Simulation summary

cubic AlCoCuTa [F-43m, cubic]
functional: DFT (r2SCAN)
distance between the nearest cobalt and aluminum atoms: 2.58 Å
distance between the nearest tantalum and cobalt atoms: 2.58 Å
distance between the nearest tantalum and copper atoms: 2.58 Å

Pb2CdPuO6 [C2/m]
functional: DFT (r2SCAN)
distance between the nearest plutonium and oxygen atoms: 1.87 Å
distance between the nearest cadmium and oxygen atoms: 2.26 Å
distance between the nearest lead and oxygen atoms: 2.42 Å